{"formula": "Er2Ni2Al", "sg": "Immm", "xc": "DFT-r2SCAN", "Vzz(Ni) [×10²¹ V/m²]": 4.97, "asymmetry parameter η of the Ni EFG tensor": 0.05, "magnitude of e²qQ/h at the Ni site [MHz]": 19.5, "position of the highest-frequency peak in the nickel NQR spectrum [MHz]": 9.75, "Vzz(Al) [×10²¹ V/m²]": 2.13, "asymmetry parameter η of the Al EFG tensor": 0.60}
{"formula": "GeIrTe4", "sg": "C2/m", "xc": "r²SCAN+rVV10", "Vzz(Ge) [×10²¹ V/m²]": -4.61, "asymmetry parameter η of the Ge EFG tensor": 0.69, "magnitude of e²qQ/h at the Ge site [MHz]": 21.9, "position of the highest-frequency peak in the germanium NQR spectrum [MHz]": 3.50}
{"formula": "NaEuVO4", "sg": "Cmcm", "xc": "DFT-r2SCAN", "Vzz(Na) [×10²¹ V/m²]": -1.36, "asymmetry parameter η of the Na EFG tensor": 0.48, "magnitude of e²qQ/h at the Na site [MHz]": 3.43, "position of the highest-frequency peak in the sodium NQR spectrum [MHz]": 1.78, "Vzz(Eu) [×10²¹ V/m²]": 6.22, "asymmetry parameter η of the Eu EFG tensor": 0.12}
{"formula": "GdIr3B2", "sg": "P6/mmm", "xc": "DFT-r2SCAN", "Vzz(Gd) [×10²¹ V/m²]": 21.8, "asymmetry parameter η of the Gd EFG tensor": 0.00, "magnitude of e²qQ/h at the Gd site [MHz]": 669, "position of the highest-frequency peak in the gadolinium NQR spectrum [MHz]": 335, "asymmetry parameter η of the B EFG tensor": 0.00}
{"formula": "IrO2H5Cl6", "sg": "C2/c", "xc": "r²SCAN+rVV10", "Vzz(O) [×10²¹ V/m²]": -15.6, "asymmetry parameter η of the O EFG tensor": 0.48, "magnitude of e²qQ/h at the O site [MHz]": 9.68, "position of the highest-frequency peak in the oxygen NQR spectrum [MHz]": 2.79}
{"formula": "CsCdIn2Cl5", "sg": "I4/mcm", "xc": "r²SCAN+rVV10", "Vzz(In) [×10²¹ V/m²]": -2.84, "asymmetry parameter η of the In EFG tensor": 0.86, "magnitude of e²qQ/h at the In site [MHz]": 53.0, "position of the highest-frequency peak in the indium NQR spectrum [MHz]": 8.28}
{"formula": "ordered Cs0.5Rb0.5Au2P", "sg": "I-4m2", "xc": "r²SCAN+rVV10", "Vzz(Cs) [×10²¹ V/m²]": 8.42, "asymmetry parameter η of the Cs EFG tensor": 0.00, "magnitude of e²qQ/h at the Cs site [MHz]": 0.699, "position of the highest-frequency peak in the cesium NQR spectrum [MHz]": 0.150, "Vzz(Rb) [×10²¹ V/m²]": 3.91, "asymmetry parameter η of the Rb EFG tensor": 0.00}
{"formula": "Hf8Pd3Cu", "sg": "P4/mmm", "xc": "DFT-r2SCAN", "Vzz(Cu) [×10²¹ V/m²]": -4.95, "asymmetry parameter η of the Cu EFG tensor": 0.00, "magnitude of e²qQ/h at the Cu site [MHz]": 26.3, "position of the highest-frequency peak in the copper NQR spectrum [MHz]": 13.2}
{"formula": "KTl2AuO2", "sg": "Pnnm", "xc": "r²SCAN+rVV10", "Vzz(K) [×10²¹ V/m²]": 4.49, "asymmetry parameter η of the K EFG tensor": 0.54, "magnitude of e²qQ/h at the K site [MHz]": 6.55, "position of the highest-frequency peak in the potassium NQR spectrum [MHz]": 3.43, "Vzz(Tl) [×10²¹ V/m²]": 45.1, "asymmetry parameter η of the Tl EFG tensor": 0.31}
{"formula": "Cr2Co21B6", "sg": "Fm-3m", "xc": "DFT-r2SCAN", "Vzz(Cr) [×10²¹ V/m²]": 0.00, "Vzz(B) [×10²¹ V/m²]": 0.40, "asymmetry parameter η of the B EFG tensor": 0.00, "magnitude of e²qQ/h at the B site [MHz]": 0.397, "position of the highest-frequency peak in the boron NQR spectrum [MHz]": 0.199}
{"formula": "NaInI2", "sg": "R3m", "xc": "r²SCAN+rVV10", "Vzz(Na) [×10²¹ V/m²]": 0.012, "asymmetry parameter η of the Na EFG tensor": 0.00, "magnitude of e²qQ/h at the Na site [MHz]": 0.030, "position of the highest-frequency peak in the sodium NQR spectrum [MHz]": 0.015, "Vzz(In) [×10²¹ V/m²]": -2.44, "asymmetry parameter η of the In EFG tensor": 0.00}
{"formula": "C12H16Cl2N2Si", "sg": "P-1", "xc": "r²SCAN+rVV10", "Vzz(Cl) [×10²¹ V/m²]": 12.8, "asymmetry parameter η of the Cl EFG tensor": 0.03, "magnitude of e²qQ/h at the Cl site [MHz]": 25.4, "position of the highest-frequency peak in the chlorine NQR spectrum [MHz]": 12.7}
{"formula": "CsAu(SeO4)2", "sg": "C2/m", "xc": "DFT-r2SCAN", "Vzz(Cs) [×10²¹ V/m²]": 9.59, "asymmetry parameter η of the Cs EFG tensor": 0.01, "magnitude of e²qQ/h at the Cs site [MHz]": 0.795, "position of the highest-frequency peak in the cesium NQR spectrum [MHz]": 0.170, "Vzz(Se) [×10²¹ V/m²]": -12.1, "asymmetry parameter η of the Se EFG tensor": 0.46}
{"formula": "Y2VRu3", "sg": "P63/mmc", "xc": "DFT-r2SCAN", "Vzz(Y) [×10²¹ V/m²]": 8.68, "asymmetry parameter η of the Y EFG tensor": 0.00, "Vzz(V) [×10²¹ V/m²]": -4.10, "asymmetry parameter η of the V EFG tensor": 0.00, "magnitude of e²qQ/h at the V site [MHz]": 5.15, "position of the highest-frequency peak in the vanadium NQR spectrum [MHz]": 1.10}
{"formula": "C16H24B2P2", "sg": "P-1", "xc": "r²SCAN+rVV10", "Vzz(B) [×10²¹ V/m²]": 1.04, "asymmetry parameter η of the B EFG tensor": 0.07, "magnitude of e²qQ/h at the B site [MHz]": 1.02, "position of the highest-frequency peak in the boron NQR spectrum [MHz]": 0.510, "Vzz(P) [×10²¹ V/m²]": -8.18, "asymmetry parameter η of the P EFG tensor": 0.05}
{"formula": "Fr2CdBr2Cl2", "sg": "I4/mmm", "xc": "r²SCAN+rVV10", "Vzz(Fr) [×10²¹ V/m²]": 2.32, "asymmetry parameter η of the Fr EFG tensor": 0.00, "Vzz(Cd) [×10²¹ V/m²]": -4.86, "asymmetry parameter η of the Cd EFG tensor": 0.00, "Vzz(Br) [×10²¹ V/m²]": 17.5, "asymmetry parameter η of the Br EFG tensor": 0.00}